First-principles data

| crystal | theory | remark | result |
|---|---|---|---|
| TiSi (110) on TiAl₃ (001) | r2SCAN+rVV10 | - | work of separation per unit area 2.91 J m-2; minimum distance across the interface d_min 2.37 Å; contact potential 0.05 eV |
| AlP (100) on Sr₄As₂O (001) | r2SCAN+rVV10 | - | work of separation per unit area 1.32 J m-2; minimum distance across the interface d_min 2.41 Å; dipole-induced potential shift at the interface 1.36 eV |
| CaI₂ (0001) on Sr₃P₄ (010) | r2SCAN+rVV10 | - | work of separation per unit area 0.23 J m-2; minimum distance across the interface d_min 3.49 Å; dipole-induced potential shift at the interface -0.09 eV |
| Pm-3m NbIr3(100) on Fm-3m LaSe(100) | r2SCAN+rVV10 | - | work of separation per unit area 2.81 J m-2; minimum distance across the interface d_min 2.56 Å; contact potential 2.67 eV |
| Cu₂SnTe₃ (010) on NdSb (100) | r2SCAN+rVV10 | - | work of separation per unit area 0.68 J m-2; minimum distance across the interface d_min 2.58 Å; contact potential 0.72 eV |
| NbPd₃ (112) on Sb₂Te₃ (0001) | r2SCAN+rVV10 | this method failed a lab check: work of separation | work of separation per unit area 1.43 J m-2 |
| Pm-3m SrMg(100) on P63mc MoN(10-10) | r2SCAN+rVV10 | - | work of separation per unit area 2.17 J m-2; minimum distance across the interface d_min 2.16 Å; contact potential -1.06 eV |
| P4/mmm NbIr(110) on P63/mmc Li3P(10-10) | r2SCAN+rVV10 | this method failed a lab check: work of separation | work of separation per unit area 1.80 J m-2 |
| hexagonal BN (0001) on HgCdO₂ (11-1) | r2SCAN+rVV10 | - | work of separation per unit area 0.460 J m-2; minimum distance across the interface d_min 1.61 Å; dipole-induced potential shift at the interface 0.363 eV |
| Sb (0001) on NaCl (100) | r2SCAN+rVV10 | this method failed a lab check: work of separation | work of separation per unit area 0.223 J m-2 |
| Cmc21 Rb2Se3(010) on Cmc21 Bi2SiO5(100) | r2SCAN+rVV10 | - | work of separation per unit area 0.601 J m-2; minimum distance across the interface d_min 2.75 Å; dipole-induced potential shift at the interface -1.26 eV |
| Ia-3 Sc2O3(110) on P-4m2 Si3Ge(112) [diamond structure (110)] | r2SCAN+rVV10 | - | work of separation per unit area 1.17 J m-2; minimum distance across the interface d_min 1.69 Å; dipole-induced potential shift at the interface -2.18 eV |
| MgTi₂O₅ (001) on ZnSnSb₂ (110) | r2SCAN+rVV10 | - | work of separation per unit area 0.43 J m-2; minimum distance across the interface d_min 2.01 Å; dipole-induced potential shift at the interface -2.07 eV |
| ThRh₃ (100) on InGaSb₂ (001) [zincblende (100)] | r2SCAN+rVV10 | this method failed a lab check: work of separation | work of separation per unit area 3.13 J m-2 |
| WTe₂ (001) on MgI₂ (0001) | r2SCAN+rVV10 | this method failed a lab check: work of separation | work of separation per unit area 0.218 J m-2 |
| R-3m Bi(01-12) on C2/c BiVO4(11-1) | r2SCAN+rVV10 | this method failed a lab check: work of separation | work of separation per unit area 0.40 J m-2 |
| Nb(110) on MgTiO3(0001) (ilmenite structure) | r2SCAN+rVV10 | this method failed a lab check: a work of adhesion's change between two substrates | interface separation energy 1.78 J m-2; metal–substrate work of adhesion Wa (not exceeding 2σ_metal) 1.78 J m-2; equilibrium wetting angle θeq 106 ° |
| Fm-3m MgO(100) on I-42d MgGeP2(001), fit 2 | r2SCAN+rVV10 | - | work of separation per unit area 0.380 J m-2; minimum distance across the interface d_min 2.78 Å; dipole-induced potential shift at the interface -0.460 eV |
| Ag (100) on BaSe (100) | r2SCAN+rVV10 | this method failed a lab check: work of separation | work of separation per unit area 0.742 J m-2 |
| HoRh (111) on Au (111), fit 2 | r2SCAN+rVV10 | - | work of separation per unit area 2.95 J m-2; minimum distance across the interface d_min 2.64 Å; contact potential -1.25 eV |
| Ca (100) on FeNi (001) | r2SCAN+rVV10 | - | work of separation per unit area 2.15 J m-2; minimum distance across the interface d_min 2.59 Å; contact potential -1.67 eV |
| P63/mmc C(0001) on Pnma Pd3B(010), fit 3 | r2SCAN+rVV10 | - | work of separation per unit area 0.914 J m-2; minimum distance across the interface d_min 2.30 Å; contact potential 0.217 eV |
| P4/nmm PrOBr(001) on F-43m AlAs(100) | r2SCAN+rVV10 | - | work of separation per unit area 0.43 J m-2; minimum distance across the interface d_min 2.84 Å; dipole-induced potential shift at the interface -0.89 eV |
| W (110)–ζ-Fe2N-type Mo₂C (111) interface | r2SCAN+rVV10 | - | interface separation energy 4.54 J m-2; metal–substrate work of adhesion Wa (not exceeding 2σ_metal) 4.54 J m-2; equilibrium wetting angle θeq 80.8 °; equilibrium interfacial distance d0 1.76 Å |